DFT results

r2SCAN meta-GGA gives CuAgSc2S4 [P2221] (2 + 2 superlattice) an onset energy of strong light absorption (abs. coeff. 10/μm) of 2.264 eV, an optical reflectance for 589 nm light of 29.93 %, a refractive index at 589 nm of 3.405, an Im(ñ) at 589 nm of 0.177, a refractive index at 193 nm of 1.918 and an Im(ñ) at 193 nm of 1.312.
HSE06 hybrid DFT predicts that calcium zirconium nitride (CaZrN₂) [P4/nmm] has an onset energy of strong light absorption (abs. coeff. 10/μm) of 3.974 eV, an optical reflectance for 589 nm light of 18.32 %, a refractive index at 589 nm of 2.497, an Im(ñ) at 589 nm of 0.000, a refractive index at 193 nm of 2.351 and an Im(ñ) at 193 nm of 1.298.
HSE06+D3(BJ) predicts that Hf2Te3SCl4 [Cm] has an onset energy of strong light absorption (abs. coeff. 10/μm) of 1.827 eV, an optical reflectance for 589 nm light of 24.79 %, a refractive index at 589 nm of 2.825, an Im(ñ) at 589 nm of 0.629, a refractive index at 193 nm of 1.818 and an Im(ñ) at 193 nm of 1.070.